Calculated properties

HfTe (Pnma) by HSE -> unit cell volume (Z = 4) 189.5 Å³
Na2LiAlH6 (Fm-3m, No. 225) by r²SCAN -> unit cell volume 387.6 Å³, number of formula units Z 4, volume per atom 9.690 Å³
MgZnO2 (I-42d, No. 122) by MACE-MPA-0 (machine-learned potential) -> conventional cell volume 196.1 Å³, number of atoms in the cell 16, volume per atom 12.26 Å³
rutile HfO2 by AM05 -> unit cell volume (Z = 2) 74.38 Å³
Y2GaCu3O6 (C2/m, No. 12) by r²SCAN -> unit-cell volume 331.4 Å³, number of atoms in the cell 24
Mg3Ir2Ag (P4/mmm) by GGA-PBEsol -> unit cell volume 93.06 Å³, number of atoms in the cell 6, volume per atom 15.51 Å³
RbKLaSbO5 (P4/nmm, No. 129) by r²SCAN -> volume of the unit cell (Z = 2) 317.9 Å³
NaNCO (R3m, No. 160) by GGA-PBEsol -> cell volume (hexagonal axes, Z = 3) 169.6 Å³